Formula, Space group, Functional, Result
Ni4Be8Si, I4/m, "r2SCAN, harmonic, at constant volume", harmonic heat capacity at 298 K by r2SCAN 242 J/(mol K)
Zr3Co3Zn2Hg, Amm2, PBEsol+DMFT, electronic heat capacity coefficient γ 22.743 mJ/(mol K²)